Simulation summary

We ran DFT-LDA on ReMoWS9 (space group P3m1) and found that its unit cell volume is 292.0 Å³ and its number of atoms in the cell is 12.
When ZnGa (space group R-3m) is calculated with r2SCAN+rVV10, the unit cell volume (hexagonal axes, 6 atoms) is 95.10 Å³.
When Li2BiNbO6 (space group R-3, rhombohedral) is calculated with r2SCAN meta-GGA, the conventional cell volume (hexagonal axes) is 335.2 Å³ and the number of formula units Z is 3.
We ran MACE-MPA-0+D3(BJ) (machine-learned potential) on La2Y2O4TeSe (space group Amm2, orthorhombic) and found that its unit cell volume is 388.7 Å³ and its number of formula units Z is 2.